{"formula": "Cu1 Lu1 Pd1 Sn1", "sg": "F-43m", "xc": "TM", "DOS within ~0.2 eV of EF [states/eV per atom]": 0.324, "mean Fermi speed [10⁵ m/s]": 6.258}
{"formula": "Ga2 La3", "sg": "I4/mmm", "case": "-3% biaxial strain in the (001) plane", "xc": "GGA-PBEsol", "DOS within ~0.2 eV of EF [states/eV per atom]": 1.019, "energy relative to the unstrained structure [meV atom⁻¹]": 4.897, "mean in-plane normal stress in the tension-positive convention [GPa]": -0.950}
{"formula": "Al4 Cu1 Ni1", "sg": "C2/m", "xc": "HSE06", "DOS within ~0.2 eV of EF [states/eV per atom]": 0.315}
{"formula": "Pd4 S1", "sg": "P-42_1c", "case": "+3.6% uniaxial strain along [100]", "xc": "r2SCAN+SOC", "DOS within ~0.2 eV of EF [states/eV per atom]": 0.532, "energy relative to the unstrained structure [meV atom⁻¹]": 7.648, "σ (uniaxial, tension positive) [GPa]": 4.594}
{"formula": "BaIr", "sg": "P63/mmc", "xc": "HSE06", "DOS within ~0.2 eV of EF [states/eV per atom]": 0.374, "mean Fermi speed [10⁵ m/s]": 7.682}
{"formula": "Al5 Co2 Ta1", "sg": "I4/mmm", "xc": "HSE06", "DOS within ~0.2 eV of EF [states/eV per atom]": 0.102}
{"formula": "Ga6 Hf1 Y1", "sg": "P4/mmm", "xc": "r²SCAN", "remark": "doubtful", "DOS within ~0.2 eV of EF [states/eV per atom]": 0.257}
{"formula": "In1 Sn1", "sg": "P-6m2", "xc": "PBEsol+D3(BJ)", "DOS within ~0.2 eV of EF [states/eV per atom]": 0.511, "mean Fermi speed [10⁵ m/s]": 12.81}
{"formula": "H4 Mg1 Tl2", "sg": "I4/mmm", "xc": "TASK", "DOS within ~0.2 eV of EF [states/eV per atom]": 0.015}
{"formula": "VNi", "case": "(110) film, about 9 Å thick ({100} on the underlying cubic axes), with Pt for the outermost Ni", "xc": "HSE06", "DOS within ~0.2 eV of EF [states/eV per atom]": 0.769}
{"formula": "WOF3", "sg": "Cmcm", "case": "sheet, 2 layers", "xc": "r2SCAN+SOC", "DOS within ~0.2 eV of EF [states/eV per atom]": 0.604}
{"formula": "Sn2GePb5", "sg": "Pm", "case": "+4.5% biaxial strain in the (001) plane, other dimensions held", "xc": "PBEsol+SOC", "DOS within ~0.2 eV of EF [states/eV per atom]": 0.200}